Sc2GaAlO6 (P-6m2), +1.5% biaxial strain in the (10-10) plane by HSE06 → theoretical band gap 4.84 eV
rutile GeO₂ (P4₂/mnm, no. 136) by DD-r2SCANH with spin-orbit coupling → theoretical band gap 5.08 eV; vs experiment: band gap 4.68 eV (rutile)
CoAlBO₄ (Imma, no. 74) by r2SCAN+U → theoretical band gap 2.51 eV
orthorhombic HgO by r2SCAN+rVV10 → theoretical band gap 1.50 eV; vs experiment: band gap 1.9 eV (montroydite)
Ta4Cu3 (P6/mmm) by r2SCAN → theoretical band gap 0.00 eV
Th₂Co₁₁Ni₆ (R3̄m, no. 166) by r2SCAN → theoretical band gap 0.00 eV
Sr2ZnWO6 (I4/m) by HSE06 → theoretical band gap 4.71 eV
Ge₂PBr (Pmn2₁, no. 31) by HSE06@PBE → theoretical band gap 1.54 eV
K5Na3S4 (I-42m) by HSEsol → theoretical band gap 3.32 eV
SrSmNiO₄ (I4mm, no. 107) by r2SCAN (remark: 4f levels left out) → theoretical band gap 0.00 eV
TlBiSe2 (R-3m), on the lattice of TlBiS2 by WC → theoretical band gap 0.00 eV
Y4Sb2S3 (P-43m) by r2SCANh → theoretical band gap 0.59 eV
K₂NbSbO₆ (Fm3̄m, no. 225) by PBE → theoretical band gap 2.05 eV
Pb (Fm3̄m, no. 225) by r2SCAN+rVV10 → theoretical band gap 0.00 eV; vs experiment: band gap 0 eV (a metal, no gap)
příbramite (CuSbSe₂) by HSE06 → theoretical band gap 1.21 eV; vs experiment: optical gap 1.05 eV (orthorhombic, single crystal, solvothermally grown)
Cs4CrReP4 (C2/m) by r2SCAN+rVV10 → theoretical band gap 0.00 eV
PdAu3Sn6 (P3m1) by r2SCAN → theoretical band gap 0.00 eV
ZrO₂ (P4₂/nmc, no. 137), +2% biaxial strain in the (001) plane by PBEsol → theoretical band gap 3.57 eV; vs experiment: unstrained ZrO2 (tetragonal, P42/nmc): band gap 5.8 eV
SrSiF₆ (R3̄, no. 148) by HSE06 → theoretical band gap 9.91 eV
VFeSb (F4̄3m, no. 216), at 8 GPa by HSE06 → theoretical band gap 1.37 eV
CaCr2O4 (Fd-3m) by r2SCAN+U → theoretical band gap 2.83 eV
KH (Fm3̄m, no. 225) by PBE → theoretical band gap 3.46 eV
BaSb₂O₆ (P3̄1m, no. 162) by r2SCANh → theoretical band gap 4.75 eV
Al₄In₂PAs₅ (Pm, no. 6) by WC → theoretical band gap 1.11 eV